Crystal & Symmetry & System & Method & Distance from hydrogen to the furthest atom in its first coordination sphere [angstrom] & Relative volume change [%] \\
\hline
C₄H₉N₇ & P2₁/m & at 2 GPa & r2SCAN+D3(BJ) & 1.079 & -9.652 \\